r²SCAN predicts that NiMn3Mo2N6 (R3m) has an incompressibility of 249 GPa.

r²SCAN predicts that the (170) surface of CaRhSn2 (Cmcm) has a surface energy γ of 0.82 J/m2.

HSE predicts that antisite Y on the Ca sublattice in LiCaYBr6 (P-31c) (remark: further charges may be stable) has a (+1/0) CTL above the VBM of 4.53 eV and a (+1/0) CTL below the CBM of 0.69 eV.

r²SCAN gives CeBi2NpO8 (P-1) an absolute value of the spin moment μS at the Np site (SOC included) of 0.89 Bohr magnetons and a total spin moment M_spin with spin–orbit coupling (SOC) of 0.93 μB per formula unit.